Computed values

| crystal | space group | functional | computed Eg (one spin channel) [eV] |
|---|---|---|---|
| Mn2CeNa3Se6 | C2/m | HSE06 | 2.28 |
| FeCu4Se4 | I-42m | HSE06 | 1.35 |
| Ag3K4RbF12 | Im-3 | HSE06 | 4.28 |